MgGeAs2 (I-42d), As vacancy; hybrid DFT (HSE06); 0–0 transition energy for electron capture starting from charge state 0 0.91 eV; structural relaxation energy after a defect of charge 0 captures an electron 0.22 eV; average phonon energy for electron capture in charge state 0 22 meV; HR factor S, lower limit (e⁻ capture, charge state 0) 10.3; classical electron capture barrier for charge state 0 0.53 eV; luminescence band maximum for radiative capture of an electron by the defect with charge 0 0.69 eV
F-43m InSb(111)A on P-3m1 CaMg2N2(0001); r2SCAN+rVV10; work of separation W_sep 0.775 J m⁻²; closest atomic contact across the interface 2.31 Å; interface dipole Δ 1.29 eV
tetragonal bismuth copper oxytelluride(101) (P4/nmm, no. 129), outermost layer Bi, subsurface CuO; DFT (r2SCAN); work function Φ 3.61 eV
orthorhombic BiMnSe2Br (Pnma, no. 62); r2SCAN+rVV10 shifted to the HSE06 gap; refractive index n (λ → ∞) 3.01; electronic part of the relative permittivity (εel) 9.08; real refractive index (589 nm) 3.46; Δn(λ → ∞) 0.237; birefringence (λ = 589 nm) 0.395; lowest photon energy with direct absorption coefficient α_dir ≥ 1 μm⁻¹ 2.50 eV
cubic Cr4RuRh (F-43m, no. 216); DFT (r2SCAN) (remark: With all its spins parallel, the crystal lies 0.21 meV per spin above this order in r2SCAN, which is far less than in the model. So its spins don't follow the model, and none of these values can be relied on); critical temperature for antiferromagnetic order 16 K; mean-field critical temperature 45 K; Curie-Weiss temperature θCW -86 K; total magnon bandwidth W_mag 193 meV
rhombohedral lanthanum ferrite; r2SCAN+U and HSE06 (remark: has imaginary modes); low-frequency dielectric constant 44.0
orthorhombic AgSnSbS4 (Imma, no. 74); r2SCAN + spin-orbit coupling (remark: The undoped crystal's own electrons and holes change the coefficient by 10 μV/K or more up to 10²⁰ per cm³ at 300 K, up to 10²⁰ at 600 K and up to 10²¹ at 900 K, and the second set's often at heavier doping and lower temperature too. Those values, of which some even have their sign reversed, hang on the gap, and on giving electrons and holes the same relaxation time. r2SCAN usually makes a gap too narrow. HSE06 gives these bands a gap of 0.43 eV); a-axis electrical conductivity per relaxation time σ/τ of the undoped material at room temperature 0.68 ×10¹⁸ per Ω m s; a-axis electrical conductivity per relaxation time σ/τ of the undoped material at 600 K 3.0 ×10¹⁸ per Ω m s; a-axis electrical conductivity per relaxation time σ/τ of the undoped material at 900 K 6.8 ×10¹⁸ per Ω m s; intrinsic electrical conductivity in the b direction divided by the relaxation time at room temperature 0.98 ×10¹⁸ per Ω m s; intrinsic electrical conductivity in the b direction divided by the relaxation time at 600 K 4.0 ×10¹⁸ per Ω m s; intrinsic electrical conductivity in the b direction divided by the relaxation time at 900 K 8.2 ×10¹⁸ per Ω m s
orthorhombic Tb2Ni3B6 (Cmmm, no. 65); DFT (r2SCAN); shear modulus of elasticity 147 GPa; Young's modulus of elasticity 352 GPa
HoFe5Al7 (Imm2); r2SCAN+DMFT at 600 K with a fixed double counting, paramagnetic (remark: 4f levels left out; 4f moments left out); Eg (DMFT, paramagnetic) 0.0 eV; DMFT instantaneous local magnetic moment 2.131 Bohr magnetons; DMFT persistent local moment 1.43 Bohr magnetons
monoclinic silver plumbite (C2/c, no. 15), conduction electrons; HSE06 + spin-orbit coupling; Seebeck coefficient S at T = 900 K and doping concentration 1e+18 cm⁻³ -573 μV/K; Seebeck coefficient S at T = 900 K and doping concentration 1e+19 cm⁻³ -376 μV/K; Seebeck coefficient S at T = 900 K and doping concentration 1e+20 cm⁻³ -193 μV/K; Seebeck coefficient S at T = 900 K and doping concentration 1e+21 cm⁻³ -91 μV/K
WAlO4 (Cmmm), +1.5% biaxial strain in the (001) plane, other dimensions held; DFT (r2SCAN); density of states within about 0.2 eV of the Fermi energy 0.172 states/eV per atom; strain energy 8.489 meV per atom; average in-plane normal stress (+ tensile, − compressive) 8.823 GPa
trigonal K3Hg2CdF9 (P-3m1, no. 164); DFT (r2SCAN); effective mass of electrons 0.44 m_e
cubic CrPtZn2 (Fm-3m, no. 225); DFT (r2SCAN); mean Bader basin volume V_Bader of Cr 11.5 Å3; mean Bader basin volume V_Bader of Pt 21.3 Å3; mean Bader basin volume V_Bader of Zn 11.9 Å3
SrAg2O2 (I41/amd); DFT (r2SCAN); incompressibility 72 GPa
orthorhombic RbCuHfTe2S (Cmcm, no. 63); r2SCAN+rVV10; Rb-site Vzz 3.99 ×10²¹ V/m²; (Vxx − Vyy)/Vzz at the Rb site 0.19; absolute value of eQV_zz/h at the rubidium nucleus 12.9 MHz; maximum rubidium nuclear quadrupole resonance (NQR) frequency 6.47 MHz; Cu-site Vzz 2.97 ×10²¹ V/m²; (Vxx − Vyy)/Vzz at the Cu site 0.74
Zr2Al4C5 (R-3m); DFT (r2SCAN); sum of the 0 K compliance matrix elements S11 and S12 2.13 1/TPa; compliance coefficient S13 (0 K) -0.43 1/TPa; compliance coefficient S33 (0 K) 2.76 1/TPa
monoclinic C12H7FeNO3S3 (P21, no. 4); r2SCAN+rVV10; electron density-of-states effective mass 2.6 m_e; Nc at room temperature 1.1e+20 cm^-3; energy separation to the next conduction band 0.18 eV; effective mass of holes 7.7 m_e; hole DOS effective mass 5.0 m_e; effective DOS Nv (T = 300 K) 2.8e+20 cm^-3
orthorhombic RbCu2TaTe4 (Ama2, no. 40); HSE06 + spin-orbit coupling; ratio of electrical conductivity to relaxation time at 900 K without doping 0.00024 ×10¹⁸ per Ω m s
tetragonal ScMgRh2 (P4/mmm, no. 123); DFT (r2SCAN); spectral width of the indefinite-permittivity range 0.00 eV; interband ε2 averaged over 800–2500 nm 32
La4P3F (Cmmm); r2SCAN+rVV10; stiffness coefficient c44 31.8 GPa; stiffness coefficient c55 57.6 GPa; stiffness coefficient c66 28.3 GPa
tetragonal KHBr2(100) (I4/mcm, no. 140), 3.6 Å thick film; hybrid DFT (HSE06); surface energy per unit area 0.11 J m⁻²
thortveitite-type indium disilicate; hybrid DFT (HSE06); calculated Eg^dir 4.85 eV; calculated band gap with SOC 4.76 eV
HfCu2 (I4/mmm); LDA+SOC (remark: doubtful: it includes the strain energy of another functional's geometry); formation energy from the elements -0.12 eV/atom
BaTbSb (I4/mmm); DFT (r2SCAN) (remark: 4f moments left out); largest local moment 0.34 Bohr magnetons; magnetization 0.09 T; Fermi-level spin polarization magnitude 51 %; energy of the lowest non-ferromagnetic order relative to the ferromagnetic state 8 meV per magnetic atom
hexagonal Sc3CuAl3Sn2 (P-62m, no. 189); DFT (r2SCAN) (remark: metallic, and in good metals electrons carry most of the heat); bulk modulus divided by modulus of rigidity 1.71; longitudinal acoustic velocity 5.59 km s⁻¹; transverse acoustic velocity 3.20 km s⁻¹; Debye-averaged speed of sound 3.56 km s⁻¹; Debye temperature 395 K; κL,min 0.93 W/m-K
tetragonal aluminum nitride (P42/mnm, no. 136), Al-site Be, in the growth limit that most favours this defect; r2SCAN with HSE06 band edges (remark: further charges may be stable); energy of formation for net charge 0 with the electron chemical potential at the VBM 2.28 eV; energy of formation for net charge -1 with the electron chemical potential at the VBM 3.82 eV
triclinic AgPbH2Cl8 (P-1, no. 2); r2SCAN+rVV10; energy above the ground-state hull 46 meV per atom; cohesive energy Ec 2.50 eV/atom; calculated density 3.45 g/cm^3; formation energy with SOC -0.691 eV/atom
tetragonal Zn2VO(PO4)2 (I4cm, no. 108), V 2p3/2 photoelectron line; r2SCAN+U; binding energy with respect to the top of the valence band 517.19 eV
MgB2GeO6 (R-3), +1.5% shear strain between [1-100] and [0001]; G0W0+BSE; binding energy of the first direct exciton 0.872 eV; EX (lowest bright state) 6.941 eV; index of refraction at 589 nm (excitons included) 1.796
monolayer α-In2Se3 (octahedral In down)/HfSiS; r2SCAN+rVV10 with HSE06 band edges (remark: this method failed a lab check: a barrier's change between two contacts, against spectra); n-type barrier height -0.203 eV; p-type barrier height 1.741 eV
monoclinic Cd2AsCl2 (P21/c, no. 14), interstitial H; hybrid DFT (HSE06); (+1/-1) charge transition level above the VBM 0.92 eV; (+1/-1) charge transition level below the CBM 0.99 eV
MgFeTi4O10 (Amm2), at 300 K; r2SCAN+U; lattice contribution to the thermal conductivity parallel to a 6.8 W/m-K; lattice thermal conductivity κl in the b direction 8.1 W/m-K; lattice thermal conductivity along [001] 7.8 W/m-K